Calculated properties

crystal & space group & system & method & surface energy σ [J/m²] \\
\hline
VCoB$_3$ & Cmcm & (101) facet, spin-paired calculation & r2SCAN & 2.65 \\
Ba$_2$YFe$_3$O$_8$ & P4/mmm & (103) facet & r2SCAN & 1.12 \\
ZnIn$_2$SnP$_4$ & I-42m & (110) facet & r2SCAN & 0.76 \\
BaSrZr$_2$Nb$_2$Ge$_2$O$_2$ & P4/nmm & (001) facet & r2SCAN & 0.36 \\
huntite CaMg$_3$(CO$_3$)$_4$ & - & (01-12) facet & r2SCAN+rVV10 & 0.95 \\
C$_{20}$H$_{12}$Cd$_3$N$_{14}$S$_6$ & P-1 & (001) facet, terminated by S (out of NS) over 2 H (out of H$_2$N), C, 2 C, N (out of H$_2$N), CN, H, N (out of NS) and Cd & r2SCAN+rVV10 & 0.25 \\
BaTi$_2$Bi$_2$ & I4/mmm & (103) facet & r2SCAN & 0.60 \\
CaMg$_2$Rh & Pnma & (010) facet & r2SCAN & 0.86 \\
NiAs-type ScTe & P6$_3$/mmc & (10-12) facet & r2SCAN & 0.72 \\
Sr$_6$Ga$_5$N & R-3c & (10-14) facet, terminated by Sr over Sr and 2 Ga & r2SCAN & 0.65 \\
Fe8Co2Si & C2/m & (11-2) surface & r2SCAN & 2.68 \\
orthorhombic Al10 Fe2 U1(010) surface & Cmcm, orthorhombic & - & r2SCAN & 1.40 \\